Ba1 O6 Pb1 Ti2 in #107 by SevenNet-l3i5 (machine-learned potential) -> unit-cell volume 288.1 Å³, number of formula units Z 2
Hf1 Li1 Se2 in #164 by r²SCAN+rVV10 -> unit-cell volume (4 atoms) 77.92 Å³
AgSbSe2 in P-3m1 by HSEsol -> unit-cell volume 93.28 Å³, number of formula units Z 1, volume per atom 23.32 Å³
Li1 N2 Nb1 in #166 by DFT (PBE) -> unit-cell volume (hexagonal axes) 125.8 Å³, number of atoms in the cell 12
Fe1 Ge1 K2 O4 in #82 by r²SCAN+U -> unit-cell volume 243.0 Å³, number of atoms in the cell 16, volume per atom 15.19 Å³
Al1 F7 K1 La1 in #4 by r²SCANh -> unit-cell volume (20 atoms) 278.0 Å³
Ca1 Cu1 Se3 Y1 in #63 by r2SCAN meta-GGA -> unit-cell volume 558.9 Å³, number of atoms in the cell 24
B2 K2 O6 Zr1 in #166 by r2SCAN meta-GGA -> unit-cell volume (hexagonal axes) 424.1 Å³, number of atoms in the cell 33, volume per atom 12.85 Å³
As2 Sc1 Zr1 in #166 by r2SCAN meta-GGA -> unit-cell volume (hexagonal axes, Z = 3) 244.1 Å³
AgPS in Pnma by r2SCAN meta-GGA -> unit-cell volume 248.5 Å³, number of formula units Z 4
Bi1 Nb1 O6 Pb2 in #25 by DFT (PBEsol) -> unit-cell volume (Z = 1) 167.1 Å³
Ga2 Rh2 Sn1 in #164 by SG4 -> unit-cell volume (5 atoms) 83.96 Å³
Pd1 Sb1 Sn1 in #216 by r2SCAN meta-GGA -> unit-cell volume (12 atoms) 280.8 Å³
Ba2 Br2 F1 H1 in #129 by r2SCAN meta-GGA -> unit-cell volume (12 atoms) 306.0 Å³, volume per atom 25.50 Å³
Ag1 Co2 Si4 in #166 by PET-OMat-S (machine-learned potential) -> unit-cell volume (hexagonal axes) 303.3 Å³, number of formula units Z 3
Zr7Co3 in P63mc by BEEF-vdW -> unit-cell volume (Z = 2) 389.2 Å³, volume per atom 19.46 Å³
θ-Al2O3 in C2/m by r2SCAN meta-GGA -> unit-cell volume 187.0 Å³, number of formula units Z 4, volume per atom 9.351 Å³
Ag2 Cd1 Ge1 S3 Se1 in #8 by HSE06 hybrid DFT -> unit-cell volume 384.7 Å³, number of formula units Z 2
NaH4BO4 in I41/a by r²SCAN+rVV10 -> unit-cell volume (40 atoms) 305.2 Å³
Ir2Ni5Ga in Fmmm by SevenNet-l3i5 (machine-learned potential) -> unit-cell volume (Z = 4) 388.6 Å³
β-trigermanium tetranitride by vdW-DF3-opt2 -> unit-cell volume (Z = 2) 175.3 Å³, volume per atom 12.52 Å³
Zr5SSe8Te in P3m1 by r²SCAN+D3(BJ) -> unit-cell volume 386.0 Å³, number of atoms in the cell 15
ordered WSe<sub>1.75</sub>Te<sub>0.25</sub> in #8 by PBE+D3(BJ) -> unit-cell volume 490.6 Å³, number of atoms in the cell 24
ZrS<sub>2</sub> (zirconium disulphide) in #14 by DFT (PBEsol) -> unit-cell volume (12 atoms) 238.4 Å³